At the r²SCAN+rVV10 level, hexagonal KCe2Se3 in #194 shows a mean atomic volume of 29.7 Å3/atom.